Mn3FeGeSb (Pmm2) | r2SCAN meta-GGA (remark: the magnetic order is undecided) | magnetic moment: 6.04 μB per formula unit
TaPtSi (Pnma) | r2SCAN meta-GGA | total spin moment: 0.00 μB/formula unit
NaCu2ScB2S6 (P-3) | HSEsol | net magnetic moment: 0.00 μB/formula unit
AgCuIn2Te4 (I-4) | HSE06+D3 | net magnetic moment: 0.00 μB/formula unit